Simulation summary

Within r2SCAN, gamma-MoC (P-6m2) is found to have a tensile strain at the peak stress of 28 % and an ideal tensile strength along c of 99.7 GPa. Ta4N5 (I4/m) was studied in r2SCAN, where its tensile strain at the peak stress equals 12 % and its ideal tensile strength along c equals 41.7 GPa.